First-principles data

1. 3R-tungsten disulphide [R3m, no. 160], 2D sheet, 4-layer slab: optB88-vdW cleavage energy 0.5 J m-2
2. monoclinic hafnium zirconium sulfide Hf2ZrS6 [C2/m, no. 12], 2D sheet, 1L nanosheet: PBE+D3(BJ) cleavage energy 0.4 J m-2
3. monoclinic TlGa3Ge4Te4 [Cm, no. 8], 2D sheet, 2-layer slab: PBE+D3(BJ) (remark: doubtful) cleavage energy 0.4 J m-2
4. Mg4I5Br3 [Cm], sheet, 1 layer: MACE-MPA-0+D3(BJ) (machine-learned potential) cleavage energy 0.2 J m-2